{"compound": "wolframite nickel tungstate", "system": "-2% biaxial strain in the (010) plane", "method": "r2SCAN", "strong-absorption onset (α = 10 μm⁻¹) [eV]": 2.955, "R at 589 nm [%]": 23.14, "real refractive index (589 nm)": 2.851, "extinction coefficient at 589 nm": 0.081, "real refractive index (193 nm)": 1.803, "extinction coefficient at 193 nm": 1.244}
{"compound": "Ag₂Se₂SiTe", "space_group": "Cmc2₁", "method": "mBEEF", "strong-absorption onset (α = 10 μm⁻¹) [eV]": 2.103, "R at 589 nm [%]": 30.03, "real refractive index (589 nm)": 3.353, "extinction coefficient at 589 nm": 0.469, "real refractive index (193 nm)": 1.992, "extinction coefficient at 193 nm": 1.587}
{"compound": "Cu2BiSbS2Cl4", "space_group": "Amm2", "method": "r2SCAN", "strong-absorption onset (α = 10 μm⁻¹) [eV]": 1.811, "R at 589 nm [%]": 27.40, "real refractive index (589 nm)": 3.036, "extinction coefficient at 589 nm": 0.663, "real refractive index (193 nm)": 1.572, "extinction coefficient at 193 nm": 1.892}
{"compound": "BiSbSi2O7", "space_group": "C2", "method": "B3PW91", "strong-absorption onset (α = 10 μm⁻¹) [eV]": 5.194, "R at 589 nm [%]": 10.48, "real refractive index (589 nm)": 1.957, "extinction coefficient at 589 nm": 0.000, "real refractive index (193 nm)": 2.504, "extinction coefficient at 193 nm": 0.766}
{"compound": "Cs₃F₆Ga", "space_group": "I4/mmm", "method": "HSE06", "strong-absorption onset (α = 10 μm⁻¹) [eV]": 8.985, "R at 589 nm [%]": 3.835, "real refractive index (589 nm)": 1.487, "extinction coefficient at 589 nm": 0.000, "real refractive index (193 nm)": 1.587, "extinction coefficient at 193 nm": 0.000}
{"compound": "INiO₆Rb", "space_group": "P312", "system": "at 6 GPa", "method": "HSE06+BSE", "strong-absorption onset (α = 10 μm⁻¹) [eV]": 2.680}
{"compound": "Cl₆PtRa", "space_group": "R3̄m", "system": "-0.75% biaxial strain in the (0001) plane", "method": "LAK", "strong-absorption onset (α = 10 μm⁻¹) [eV]": 2.921, "R at 589 nm [%]": 15.36, "real refractive index (589 nm)": 2.289, "extinction coefficient at 589 nm": 0.002, "real refractive index (193 nm)": 1.366, "extinction coefficient at 193 nm": 0.554}
{"compound": "Li₄S₆SiSn", "space_group": "P1", "system": "+3% uniaxial strain along [100]", "method": "HSE06", "strong-absorption onset (α = 10 μm⁻¹) [eV]": 3.857, "R at 589 nm [%]": 13.44, "real refractive index (589 nm)": 2.158, "extinction coefficient at 589 nm": 0.000, "real refractive index (193 nm)": 2.606, "extinction coefficient at 193 nm": 1.056}